Ca2PoBr2 [R-3m]; rev-vdW-DF2; net magnetic moment 0.00 μB/formula unit
cinnabar-type HgSe; r2SCAN+rVV10; net magnetic moment 0.00 μB/formula unit
Zn7HfTaO4N5 [Cc]; HSE06 hybrid DFT; net magnetic moment 0.00 μB/formula unit
KV2O4 [P21/m]; GGA-PBE; net magnetic moment 3.00 μB/formula unit
CaV4O9 [P4/n]; r2SCAN+U (remark: the magnetic order is undecided); net magnetic moment 0.00 μB/formula unit
D03-ordered Fe3Al; GGA-PBE; net magnetic moment 5.98 μB/formula unit
FeSi26C27 [F-43m]; r2SCAN meta-GGA; net magnetic moment 4.00 μB/formula unit
NdNiAs2 [P4/nmm]; r2SCAN meta-GGA (remark: 4f moments left out); net magnetic moment 0.00 μB/formula unit
Be2GaPTe2 [P63mc]; r2SCAN meta-GGA; net magnetic moment 0.00 μB/formula unit
TiV2O6 [Cm]; r2SCAN+U; net magnetic moment 0.00 μB/formula unit
Rb2Tl2V2O7 [P-3m1]; r2SCAN+U; net magnetic moment 0.00 μB/formula unit
Al4SnSb2Te [I-4]; r2SCAN+rVV10; net magnetic moment 0.00 μB/formula unit
Pt4Mn3Al [Im-3m]; GGA-PBE (remark: not the ground state); net magnetic moment 13.00 μB/formula unit
FePb2 [P42/mnm]; LAK (remark: not the ground state); net magnetic moment 2.64 μB/formula unit
Rb3NiO2 [P42/mnm]; HSE06 hybrid DFT; net magnetic moment 1.00 μB/formula unit
RbTlTi2O5 [Cm]; HSE06 hybrid DFT; net magnetic moment 0.00 μB/formula unit
Cs2RuI6 [Fm-3m]; GGA-PBEsol (remark: another spin order may be lower); net magnetic moment 1.99 μB/formula unit
GaHf3N5 [Pm]; r2SCAN meta-GGA; net magnetic moment 0.00 μB/formula unit
cotunnite HfO2 [Pnma]; HSE06 hybrid DFT; net magnetic moment 0.00 μB/formula unit
SrLa3SbSe4 [P21/m]; r2SCAN meta-GGA; net magnetic moment 0.00 μB/formula unit
α-MoO3 [Pnma]; r2SCAN+rVV10; net magnetic moment 0.00 μB/formula unit
CsNiO2 [C2/c]; r2SCAN meta-GGA; net magnetic moment 0.00 μB/formula unit
TiCoAl2 [P3m1]; GGA-PBE (remark: another spin order may be lower); net magnetic moment 0.57 μB/formula unit
cubic Cs2NaAlF6 [Fm-3m]; GGA-PBE; net magnetic moment 0.00 μB/formula unit
Li2Pt3Al6 [P-3m1]; GGA-PBEsol; net magnetic moment 0.00 μB/formula unit
chalcopyrite AgInTe2; r2SCAN+rVV10; net magnetic moment 0.00 μB/formula unit
ZrNbCrN3 [Imm2]; GGA-PBEsol (remark: another spin order may be lower); net magnetic moment 2.05 μB/formula unit
Cu2ZnGe5P8 [C2]; r2SCAN+rVV10; net magnetic moment 0.00 μB/formula unit
CrMn11P23N [P1]; r2SCAN meta-GGA (remark: the magnetic order is undecided); net magnetic moment 0.58 μB/formula unit
Cr7Mo2N10 [P2/m]; r2SCAN meta-GGA; net magnetic moment 0.00 μB/formula unit
RbSnCl3 [Pnma]; r2SCAN+rVV10; net magnetic moment 0.00 μB/formula unit
CsVAs2Te7 [C2]; AM05 (remark: another spin order may be lower); net magnetic moment 1.94 μB/formula unit